Computed values

With HSE06 with spin-orbit coupling, we obtain for As2Te2Se in R-3m an inversion energy by HSE06 (negative if inverted) of 0.36 eV, a band gap by HSE06 with spin-orbit coupling of 0.36 eV and a topological band gap by HSE06 of 0.00 eV.